First-principles data

At the r²SCAN+rVV10 level, Cs$_{2}$GeCl$_{5}$F (space group I4mm, #107) shows a shear modulus of 8.2 GPa, a Young's modulus of 20.8 GPa, a Poisson ratio of 0.27, a density of 3.50 g/cm³, a hydrostatic bulk modulus of 15.0 GPa and a universal anisotropy index of 0.42.